First-principles data

TaMn$_2$ Laves phase / r2SCAN+DMFT at 600 K with a fixed double counting, paramagnetic, with an assumed rate for phonons / ρ$_{DMFT}$(600 K) 84 micro-ohm cm
Mn$_3$Al$_2$Si$_4$ in I4/mmm, double counting: fixed, bands: r2scan, kelvin: 600 / r2SCAN+DMFT at 600 K with a fixed double counting, paramagnetic, with an assumed rate for phonons / ρ$_{DMFT}$(600 K) 442 micro-ohm cm
NbMn in Pm$\bar{3}$m / r2SCAN+DMFT at 600 K with a fixed double counting, paramagnetic, with an assumed rate for phonons (remark: with mostly assumed scattering) / ρ$_{DMFT}$(600 K) 26 micro-ohm cm / paramagnetic DMFT Seebeck coefficient at 600 K 5 uV/K